DFT results

Calculations on monoclinic NiSO4·H2O (C2/c) with B3LYP yield a unit cell volume of 359.3 Å³ and a number of formula units Z of 4.
With GFN1-xTB (tight binding), we obtain for tetragonal B2NP (I-42d) a unit cell volume of 138.9 Å³ and a number of formula units Z of 4.
With EAM (force field), we obtain for hexagonal Fe6PtNi (P-6m2) a unit-cell volume (8 atoms) of 92.97 Å³.
Calculations on PtTe (P42/mmc) with MACE-MPA-0 (machine-learned potential) yield a cell volume V of 108.9 Å³ and a number of atoms in the cell of 4.
With LDA, we obtain for TlI-type stannous sulfide a unit cell volume (Z = 4) of 178.1 Å³ and a volume per atom of 22.26 Å³.
With PBEsol, we obtain for hexagonal LuPtP (P-6m2) a volume of the conventional unit cell (3 atoms) of 53.27 Å³ and a volume per atom of 17.76 Å³.
With PET-OMat-S (machine-learned potential), we obtain for monoclinic Cd3HgSe4 (Pc) a unit cell volume of 482.3 Å³ and a number of formula units Z of 2.
With PET-OMat-S (machine-learned potential), we obtain for trigonal Nb2W2TiC5 (P3m1) a cell volume (10 atoms) of 110.4 Å³.